{"compound": "RbPbMoF6", "space_group": "Imma, orthorhombic", "method": "r²SCAN+U", "hull distance [meV atom⁻¹]": 31, "ρ_calc [g cm⁻³]": 5.05, "ΔEf with SOC [eV/atom]": -2.727}
{"compound": "NbRh", "space_group": "Pmma", "method": "DFT-r2SCAN", "RMS Fermi velocity vF,rms [10⁵ m/s]": 4.64, "a-axis plasma energy ħω_p [eV]": 4.32, "b-axis plasma energy ħω_p [eV]": 5.94, "ωp (E ∥ c) [eV]": 5.83}
{"compound": "CuZn5", "space_group": "P-62m, hexagonal", "method": "DFT-r2SCAN", "zz component of the Cu electric-field-gradient tensor in its principal axis system [×10²¹ V/m²]": 0.08, "copper electric field gradient (EFG) asymmetry parameter": 0.00, "magnitude of the Cu quadrupole coupling constant [MHz]": 0.403, "highest pure quadrupole resonance frequency of copper [MHz]": 0.201}
{"compound": "Na2BaNb2O7", "space_group": "Imm2, orthorhombic", "method": "DFT-r2SCAN", "hole effective mass along [100] [m₀]": 1.1}
{"compound": "Sr2TaNO3", "space_group": "Cmcm, orthorhombic", "system": "-3.6% biaxial strain parallel to (010)", "method": "HSE03", "computed energy gap [eV]": 1.58}
{"compound": "C7H14N4OS", "space_group": "P-1, triclinic", "method": "r²SCAN+rVV10 shifted to the HSE06 gap", "computed excess of the optical onset over the energy gap [eV]": 0.04, "direct absorption onset at α = 10 μm⁻¹ [eV]": 3.72, "direct optical absorption coefficient α at λ = 589 nm [per μm]": 0.00, "limiting efficiency of a 0.5-micrometre-thick solar cell based on the direct absorption spectrum [%]": 0.6}
{"compound": "Sr2IrIn3", "space_group": "P63/mmc", "method": "DFT-r2SCAN", "D(EF) with spin-orbit interaction [per eV per atom]": 0.44}
{"compound": "Sc2O2(SeO3)", "space_group": "P21/c, monoclinic", "method": "DFT-r2SCAN", "44 component of the elastic stiffness tensor in Voigt notation [GPa]": 55.9, "55 component of the elastic stiffness tensor in Voigt notation [GPa]": 52.7, "66 component of the elastic stiffness tensor in Voigt notation [GPa]": 45.3, "15 component of the elastic stiffness tensor in Voigt notation [GPa]": 14.6, "25 component of the elastic stiffness tensor in Voigt notation [GPa]": 5.7, "35 component of the elastic stiffness tensor in Voigt notation [GPa]": -2.0}